Computed values

Q: What does r2SCAN meta-GGA give for heidornite (Na₂Ca₃B₅O₈(SO₄)₂(OH)₂Cl) (temp. 300 K)?
A: The median vg (heat carriers) is 3.1 km s⁻¹.

Q: What does r2SCAN+rVV10 give for SmSI (R-3m) (temp. 600 K)?
A: The median group velocity of heat-carrying phonons along the direction of highest thermal conductivity is 1.3 km s⁻¹ and the median relaxation time τ of the heat carriers in the direction of maximum thermal conductivity is 5.4 ps.

Task: estimate the r2SCAN meta-GGA result for Ge₂B₂O₅ (P1) (temp. 300 K).
Answer: median phonon group velocity (heat-carrying modes, minimum-κ direction) 1.7 km s⁻¹ and median τph (heat carriers, lowest-κ direction) 16 ps

Task: estimate the r2SCAN meta-GGA result for Ca₃(SeO₄)(TeO₃)₂ (P2₁) (temp. 300 K).
Answer: median phonon group velocity (heat-carrying modes, minimum-κ direction) 1.3 km s⁻¹ and median τph (heat carriers, lowest-κ direction) 3.2 ps

Task: estimate the r2SCAN meta-GGA result for LiBeBO₃ (P-1) (temp. 300 K).
Answer: median phonon group velocity (heat-carrying modes, minimum-κ direction) 2.6 km s⁻¹ and median τph (heat carriers, lowest-κ direction) 13 ps

Q: What does r2SCAN meta-GGA give for Hf₂N₂S (Immm) (temp. 300 K)?
A: The median phonon group velocity (heat-carrying modes, minimum-κ direction) is 2.0 km s⁻¹ and the median τph (heat carriers, lowest-κ direction) is 55 ps.

Task: estimate the r2SCAN+rVV10 result for GaGeSe₃ (P-31m) (temp. 300 K).
Answer: median phonon group velocity (heat-carrying modes, minimum-κ direction) 2.0 km s⁻¹ and median τph (heat carriers, lowest-κ direction) 77 ps

Task: estimate the r2SCAN meta-GGA result for protoenstatite (MgSiO₃) (temp. 600 K).
Answer: median phonon group velocity (heat-carrying modes, minimum-κ direction) 2.6 km s⁻¹ and median τph (heat carriers, lowest-κ direction) 1.2 ps